First-principles data

scandium chromium carbide (Sc₂CrC₃) (No. 55)
functional: r2SCAN
G: 129 GPa
elastic modulus: 311 GPa

Ca-Cu compound Ca₂Cu₃ (No. 71)
functional: r2SCAN
G: 22.6 GPa
elastic modulus: 59.7 GPa
ν: 0.32
density ρ: 4.54 g/cm3
bulk modulus of elasticity: 53.6 GPa
universal anisotropy index A^U: 0.90